Calculated properties

[PBEsol] vacancy-ordered double perovskite K2SnBr6 (Fm-3m, #225): unit cell volume = 1167 Å³, number of atoms in the cell = 36, volume per atom = 32.40 Å³